With r²SCAN+rVV10 with HSE06 band edges, we obtain for a film of SrTiO3(110) (Pm-3m) on ScPtSb(110) (F-43m) a VBO (SrTiO3 relative to ScPtSb) of -3.40 eV and a CBO (SrTiO3 relative to ScPtSb) of -0.841 eV. Calculations on a film of AlGaAs2(001) (P-4m2) [zincblende (100)] on Al2O3(100) (C2/m) with r²SCAN+rVV10 with HSE06 band edges yield a VBO (AlGaAs2 relative to Al2O3) of 3.56 eV and a CBO (AlGaAs2 relative to Al2O3) of -1.33 eV.